Calculated properties

r2SCANh run on NaAgZr2N2S2 in Pm finished: cell volume = 135.9 Å³, number of atoms in the cell = 8
r²SCAN run on triclinic SrTa4O10 in P1 finished: cell volume (Z = 1) = 188.7 Å³
PBEsol run on tetragonal W4N3 in I4/mmm finished: cell volume (14 atoms) = 152.7 Å³
PBEsol run on orthorhombic ZrIrPtNi in Pmmm finished: cell volume = 58.76 Å³, number of formula units Z = 1